zircon-type yttrium arsenate in I4_1/amd, on the r2SCAN structure / r2SCAN with spin-orbit coupling / calculated band gap 4.87 eV
RbNaAu2Se2 in Amm2 / HSE06 / calculated band gap 2.36 eV
Ba6RhIn2 in P2_1/c / r2SCAN / calculated band gap 0.00 eV
RuCoPbO6 in P312, at 2 GPa / r2SCAN / calculated band gap 0.00 eV
YSc2S3 in P-3m1, -3% uniaxial strain along [11-20] / HSE06 / calculated band gap 0.00 eV
Sr5Pt2 in C2/c / r2SCAN / calculated band gap 0.00 eV
BeZn3S4 in R3m, +1.6% uniaxial strain along [1-100] / PBEsol / calculated band gap 2.47 eV
AlBNAs in P3m1, on the lattice of AlBNP / r2SCAN / calculated band gap 0.00 eV
Ni3Pt2Ga10 in P4/mbm / r2SCAN / calculated band gap 0.00 eV
Ag2MgSnTe4 in I-42m / HSE06 / calculated band gap 0.82 eV
ZrMn2GeC in Cmcm / r2SCAN / calculated band gap 0.00 eV
Na2TiTeO6 in R3 / PBEsol / calculated band gap 2.63 eV
Rb3TaSe3Te in Cmc2_1 / HSE06 / calculated band gap 2.71 eV
MgTbNi in Cmcm, (001) surface, 5.9 Å film / PBEsol / calculated band gap 0.00 eV
KRhRuCl6 in P312 / HSE06 / calculated band gap 2.03 eV
spinel MnSc2S4 / r2SCAN / calculated band gap 1.59 eV